compound, space group, method, optical dielectric constant (AMSET input)
Sr3Ga2O6, I4/mmm, perturbation theory (r²SCAN), 3.8